Calculated properties

BaZn3(CO3)4 (space group R32, no. 155) by r2SCAN meta-GGA → refractive index for light polarized perpendicular to the c axis 1.809, refractive index for polarisation parallel to the c-axis 1.621